Calculations on SrReF$_{6}$ (space group No. 148) with PBEsol (remark: other calculations of this phase find no net moment) yield a magnetic moment of 3.00 μB/formula unit.

With r²SCAN+U+rVV10, we obtain for FeNbO$_{2}$F$_{4}$ (space group No. 4) a magnetic moment of 0.00 μB/formula unit.